DFT results

Ba2Br5K [I4/mcm] / r2SCAN+rVV10 / total magnetic moment per atom: 0.0 μ_B/atom
InTaS2 [R3m] / r2SCAN meta-GGA / total magnetic moment per atom: 0.0 μ_B/atom
NbFeP [Pnma] / r2SCAN meta-GGA / total magnetic moment per atom: 0.0 μ_B/atom
BCl4Li [I-4] / r2SCAN meta-GGA / total magnetic moment per atom: 0.0 μ_B/atom
CsAlSiO4 [P63] / r2SCAN meta-GGA / total magnetic moment per atom: 0.0 μ_B/atom
AlIrMg2Pt2 [P4mm] / r2SCAN meta-GGA / total magnetic moment per atom: 0.0 μ_B/atom
Ta2V6Zr [P-3m1] / DFT (PBE) / total magnetic moment per atom: 0.0 μ_B/atom
FeNaO3Rb [Cmcm] / r2SCAN+U / total magnetic moment per atom: 0.0 μ_B/atom
CH3SCl3 [P-1] / r2SCAN+D4 / total magnetic moment per atom: 0.0 μ_B/atom
Al4Mn3Ni8Zn [P4/mmm] / r2SCAN meta-GGA / total magnetic moment per atom: 0.9 μ_B/atom
cesium hexafluoroantimonate [R-3] / r2SCAN+rVV10 / total magnetic moment per atom: 0.0 μ_B/atom
Rb3VO3Se [R3c] / r2SCAN+rVV10 / total magnetic moment per atom: 0.0 μ_B/atom
Al9KO14 [P21/c] / r2SCAN meta-GGA / total magnetic moment per atom: 0.0 μ_B/atom
O6RbSb3Zn [P3] / r2SCAN meta-GGA / total magnetic moment per atom: 0.0 μ_B/atom
AlMoNb2Zr2 [Cmcm] / DFT (PBEsol) / total magnetic moment per atom: 0.0 μ_B/atom
LaNi2Ge [P63/mmc] / r2SCAN meta-GGA / total magnetic moment per atom: 0.0 μ_B/atom
Be3P3Sr [Pm-3n] / r2SCAN meta-GGA / total magnetic moment per atom: 0.0 μ_B/atom
Au3Ba [P6/mmm] / r2SCAN meta-GGA / total magnetic moment per atom: 0.0 μ_B/atom
Au2Cl6Zr [C2/m] / r2SCAN+rVV10 / total magnetic moment per atom: 0.0 μ_B/atom
KTi2F9 [P4/mmm] / r2SCAN meta-GGA / total magnetic moment per atom: 0.0 μ_B/atom
Fe2Ga9Gd2Ru3 [I4/mmm] / r2SCAN meta-GGA / total magnetic moment per atom: 0.0 μ_B/atom
Li2S4SnSr [I-42m] / r2SCAN meta-GGA / total magnetic moment per atom: 0.0 μ_B/atom
CoGa [Pm-3m], at the lattice parameters of RuGa / DFT-LDA / total magnetic moment per atom: 0.0 μ_B/atom
CuF4Sr [I4/mcm] / HSE06 hybrid DFT / total magnetic moment per atom: 0.0 μ_B/atom
thiospinel CuNi2S4 / r2SCAN+rVV10 / total magnetic moment per atom: 0.1 μ_B/atom
cesium silver indium chloride double perovskite / rev-vdW-DF2 / total magnetic moment per atom: 0.0 μ_B/atom
Li7PH4 [I4/mmm] / DFT (PBEsol) / total magnetic moment per atom: 0.0 μ_B/atom
BrClPd [R-3] / r2SCAN+rVV10 / total magnetic moment per atom: 0.0 μ_B/atom
ScGa(BO3)2 [R-3] / r2SCAN meta-GGA / total magnetic moment per atom: 0.0 μ_B/atom
LuAl2B6 [Pmma] / DFT (PBE) / total magnetic moment per atom: 0.0 μ_B/atom
Cu3Se2Tl [C2/m] / r2SCAN+rVV10 / total magnetic moment per atom: 0.0 μ_B/atom
VO(AsO4) [P4/n] / r2SCAN+rVV10 / total magnetic moment per atom: 0.0 μ_B/atom